Calculated properties

iridium osmium oxide Ir2OsO6 (space group No. 136) by DFT (r2SCAN) -> ΔHf -1.01 eV atom⁻¹
C13H16N4PtS4 (space group No. 2) by r2SCAN+rVV10 -> cohesive energy with SOC 4.61 eV atom⁻¹
Hf4Ni4AlGaSb2 (space group No. 82) by hybrid DFT (HSE06) -> volume per atom 17.7 Å³/atom
NaLi4ReO6 (space group C2/m) by DFT (r2SCAN) -> ΔHf -2.07 eV atom⁻¹
Co-Ir-Zn compound CoIrZn (space group No. 107) by DFT (r2SCAN) -> D(EF) with spin-orbit interaction 0.42 per eV per atom, cohesive energy with SOC 4.22 eV atom⁻¹
DySBr (space group No. 59), free holes by hybrid DFT (HSE06) -> peak relaxation-time-normalized power factor at 300 K 8.5 ×10¹⁰ W/(m K² s), peak relaxation-time-normalized power factor at 600 K 20 ×10¹⁰ W/(m K² s), peak relaxation-time-normalized power factor at 900 K 39 ×10¹⁰ W/(m K² s)
LiZnPO4 (space group R3) by r2SCAN shifted to the HSE06 gap -> refractive index for 589 nm light polarised normal to the c axis 1.60, refractive index along the c axis at 589 nm 1.61
Fe-Pt-Ag compound FePt4Ag (space group No. 123) by DFT (r2SCAN) -> average interband contribution to Im(ε) in the 800–2500 nm range 40
Rb16K7CuRh8Cl48 (space group No. 8) by HSEsol -> ΔHf -1.62 eV atom⁻¹
copper gallium aluminum oxide Cu2GaAlO4 (space group No. 12) by DFT (r2SCAN) -> ΔHf -1.89 eV atom⁻¹
AlCoMoNi (space group Pmmm) by DFT (PBEsol) -> lowest q = 0 optical phonon frequency ν_opt (minus sign if imaginary) 91.01 1/cm
K2Hg(BrO3)2(NO3)2 (space group No. 58) by DFT (r2SCAN) (remark: has imaginary modes; without LO-TO splitting) -> highest-frequency Γ mode without LO–TO splitting 1465 1/cm